Calculated properties

[r²SCAN] RhPd3Ge2 (Pmc2_1, orthorhombic): free-carrier plasma frequency = 3.04 eV, root mean square (RMS) electron velocity on the Fermi surface = 4.54 ×10⁵ m/s, interconnect figure of merit ρλ = 26.0 ×10⁻¹⁶ Ω m², smallest principal plasma frequency = 2.01 eV, Drude plasma energy (maximum over directions) = 3.83 eV, electrical resistivity times electron mean free path (ρ·λ) for transport along the best axis = 17.3 ×10⁻¹⁶ Ω m²
[r²SCAN+D3(BJ)] Y2S2Se (R-3m) (remark: without LO-TO splitting): highest Γ-point phonon frequency = 292 1/cm
[r²SCAN] Mg3CuSn (Pmma, orthorhombic): C11 = 84.2 GPa, C12 = 29.8 GPa, C13 = 30.1 GPa, C22 = 107 GPa, C23 = 36.5 GPa, C33 = 78.0 GPa
[r²SCAN+rVV10] Tl2ThAs2O6 (C2/m, monoclinic): mean Bader basin volume V_Bader of Tl = 28.9 Å³, mean Bader basin volume V_Bader of Th = 18.0 Å³, mean Bader basin volume V_Bader of As = 18.2 Å³, mean Bader basin volume V_Bader of O = 15.8 Å³
[r²SCAN] HoCo2Si2 (I4/mmm, tetragonal), (103)-oriented surface, terminated by Co over Si: displacement of surface cobalt atoms away from the middle of the slab = -0.26 Å
[r²SCAN] Ag2B4O7 (P-1, triclinic): E above hull = 10 meV per atom, crystal binding energy relative to isolated atoms = 5.90 eV per atom, calculated density = 4.51 g/cm3
[r²SCAN] Ca4In5Sn2 (P2/m), 119Sn Mössbauer spectrum: Sn Mössbauer isomer shift with respect to CaSnO3 or SnO2 = 2.19 mm/s
[r²SCAN+rVV10] KGdS2 (R-3m, rhombohedral): size of the Gd NMR quadrupolar coupling CQ = 141 MHz, highest zero-field quadrupole resonance frequency of the Gd nuclei = 70.3 MHz, principal EFG component Vzz at the S site = 0.035 ×10²¹ V/m², quadrupole asymmetry parameter for sulfur = 0.29, size of the S NMR quadrupolar coupling CQ = 0.059 MHz, highest zero-field quadrupole resonance frequency of the S nuclei = 0.030 MHz